Simulation summary

## wurtzite BeO in P6<sub>3</sub>mc, carbon dopant on an oxygen site (C<sub>O</sub>)
HSE results
(+1/0) charge transition level above the VBM: 2.95 eV
(+1/0) charge transition level below the CBM: 6.63 eV
(0/-1) charge transition level above the VBM: 4.24 eV
(0/-1) charge transition level below the CBM: 5.34 eV
(-1/-2) charge transition level above the VBM: 5.01 eV
(-1/-2) charge transition level below the CBM: 4.56 eV

## α-quartz SiO<sub>2</sub>, arsenic dopant on a silicon site (As<sub>Si</sub>)
r²SCAN with HSE06 band edges results
(+1/0) charge transition level above the VBM: 4.21 eV
(+1/0) charge transition level below the CBM: 3.56 eV
(0/-1) charge transition level above the VBM: 4.51 eV
(0/-1) charge transition level below the CBM: 3.27 eV

## ordered Mg<sub>0.5</sub>Cd<sub>0.5</sub>Se in P3m1, thulium dopant on a cadmium site (Tm<sub>Cd</sub>)
r²SCAN+rVV10 with HSE06 band edges results
remark: 4f levels left out
(+1/0) charge transition level above the VBM: 2.33 eV
(+1/0) charge transition level below the CBM: 0.04 eV

## CuBS2 in I-42d, S on B's site
HSE results
remark: further charges may be stable
(0/-1) charge transition level above the VBM: 1.09 eV
(0/-1) charge transition level below the CBM: 1.67 eV
(-1/-2) charge transition level above the VBM: 2.09 eV
(-1/-2) charge transition level below the CBM: 0.67 eV
(-2/-3) charge transition level above the VBM: 2.37 eV
(-2/-3) charge transition level below the CBM: 0.39 eV

## ZnSiSb<sub>2</sub> in I-42d, vacancy on the silicon sublattice (V<sub>Si</sub>)
r²SCAN+rVV10 with HSE06 band edges results
remark: further charges may be stable
(0/-3) charge transition level above the VBM: 0.54 eV
(0/-3) charge transition level below the CBM: 0.64 eV

## Ba<sub>2</sub>MgBi<sub>2</sub> in Cmc2<sub>1</sub>, oxygen dopant on a bismuth site (O<sub>Bi</sub>), site 4a at 0 0.17 0.73
HSE results
(+1/0) charge transition level above the VBM: 0.51 eV
(+1/0) charge transition level below the CBM: 0.44 eV
(0/-1) charge transition level above the VBM: 0.94 eV
(0/-1) charge transition level below the CBM: 0.02 eV

## Sr<sub>2</sub>Ge<sub>3</sub>O<sub>8</sub> in C2/m, interstitial germanium (Ge<sub>i</sub>)
r²SCAN with HSE06 band edges results
(+1/0) charge transition level above the VBM: 3.65 eV
(+1/0) charge transition level below the CBM: 1.02 eV
(0/-2) charge transition level above the VBM: 3.94 eV
(0/-2) charge transition level below the CBM: 0.73 eV

## wurtzite CdS in P63mc, F on S's site
HSE results
remark: further charges may be stable
(+1/0) charge transition level above the VBM: 2.20 eV
(+1/0) charge transition level below the CBM: 0.03 eV
experimental value: CdS (P63mc): defect level below the conduction band 35.1 meV (for F, donor, S site), defect level below the conduction band 35.1 meV (for F, donor)

## BiTeI in P2<sub>1</sub>/m, fluorine dopant on a tellurium site (F<sub>Te</sub>)
r²SCAN+rVV10 with HSE06 band edges results
remark: further charges may be stable
(+1/-1) charge transition level above the VBM: 1.15 eV
(+1/-1) charge transition level below the CBM: 0.57 eV

## CuGeAsS in R3m, Cu on Ge's site
HSE results
remark: further charges may be stable
(0/-1) charge transition level above the VBM: 0.07 eV
(0/-1) charge transition level below the CBM: 0.32 eV

## monoclinic HfO2 in P21/c, W on Hf's site next to a vacancy of Hf
PBE0 results
remark: the host may rearrange around W_Hf–v_Hf(+1); W_Hf–v_Hf can rearrange into a lower defect
(+1/-2) charge transition level above the VBM: 1.93 eV

## BaY<sub>2</sub>Te<sub>4</sub> in Pnma, interstitial barium (Ba<sub>i</sub>)
r²SCAN+rVV10 with HSE06 band edges results
remark: further charges may be stable
(+2/+1) charge transition level above the VBM: 1.30 eV
(+2/+1) charge transition level below the CBM: 0.11 eV
(+1/0) charge transition level above the VBM: 1.38 eV
(+1/0) charge transition level below the CBM: 0.03 eV